## BaPdAuZn (space group No. 160)
DFT-r2SCAN results
states at the Fermi level per eV per atom of its element (Ba 5d): 0.40
states at the Fermi level per eV per atom of its element (Pd 4d): 0.13
states at the Fermi level per eV per atom of its element (Au 5d): 0.050
states at the Fermi level per eV per atom of its element (Zn 3d): 0.007

## ZrNbTc<sub>2</sub> (space group No. 123)
DFT-r2SCAN results
states at the Fermi level per eV per atom of its element (Zr 4d): 0.30
states at the Fermi level per eV per atom of its element (Nb 4d): 0.25
states at the Fermi level per eV per atom of its element (Tc 4d): 0.90

## Ca8Pt2Sn (space group C2/m)
DFT-r2SCAN results
states at the Fermi level per eV per atom of its element (Ca 3d): 0.37
states at the Fermi level per eV per atom of its element (Pt 5d): 0.065
states at the Fermi level per eV per atom of its element (Sn 5s): 0.018
states at the Fermi level per eV per atom of its element (Sn 5p): 0.35

## Zr<sub>3</sub>CoIn (space group No. 12)
DFT-r2SCAN results
states at the Fermi level per eV per atom of its element (Zr 4d): 0.79
states at the Fermi level per eV per atom of its element (Co 3d): 0.59
states at the Fermi level per eV per atom of its element (In 5s): 0.030
states at the Fermi level per eV per atom of its element (In 5p): 0.22

## La<sub>2</sub>PdAu (space group No. 38)
DFT-r2SCAN results
states at the Fermi level per eV per atom of its element (La 5d): 1.24
states at the Fermi level per eV per atom of its element (La 4f): 0.13
states at the Fermi level per eV per atom of its element (Pd 4d): 0.11
states at the Fermi level per eV per atom of its element (Au 5d): 0.064

## Sr<sub>3</sub>Ta<sub>4</sub>O<sub>12</sub> (space group No. 204)
DFT-r2SCAN results
states at the Fermi level per eV per atom of its element (Sr 4d): 0.033
states at the Fermi level per eV per atom of its element (Ta 5d): 0.74
states at the Fermi level per eV per atom of its element (O 2p): 0.029

## Mn<sub>5</sub>Rh<sub>3</sub> (space group No. 65)
DFT-r2SCAN results
states at the Fermi level per eV per atom of its element (Mn 3d): 0.21
states at the Fermi level per eV per atom of its element (Rh 4d): 0.48

## Sc2CoAgC (space group P4/mmm)
DFT-r2SCAN results
states at the Fermi level per eV per atom of its element (Sc 3d): 0.39
states at the Fermi level per eV per atom of its element (Co 3d): 0.42
states at the Fermi level per eV per atom of its element (Ag 4d): 0.036
states at the Fermi level per eV per atom of its element (C 2p): 0.091

## La<sub>3</sub>Mg<sub>4</sub>Ni<sub>4</sub> (space group No. 71)
DFT-r2SCAN results
states at the Fermi level per eV per atom of its element (La 5d): 0.86
states at the Fermi level per eV per atom of its element (La 4f): 0.089
states at the Fermi level per eV per atom of its element (Ni 3d): 0.31

## Ba<sub>3</sub>CaIr<sub>2</sub>O<sub>9</sub> (space group No. 164)
DFT-r2SCAN results
states at the Fermi level per eV per atom of its element (Ba 5d): 0.025
states at the Fermi level per eV per atom of its element (Ca 3d): 0.016
states at the Fermi level per eV per atom of its element (Ir 5d): 0.61
states at the Fermi level per eV per atom of its element (O 2p): 0.12

## ordered VW<sub>0.5</sub>Mo<sub>0.5</sub> (space group No. 123)
DFT-r2SCAN results
states at the Fermi level per eV per atom of its element (V 3d): 0.67
states at the Fermi level per eV per atom of its element (W 5d): 0.50
states at the Fermi level per eV per atom of its element (Mo 4d): 0.52

## ScAg<sub>2</sub>Zn (space group No. 216)
DFT-r2SCAN results
states at the Fermi level per eV per atom of its element (Sc 3d): 1.68
states at the Fermi level per eV per atom of its element (Ag 4d): 0.062
states at the Fermi level per eV per atom of its element (Zn 3d): 0.012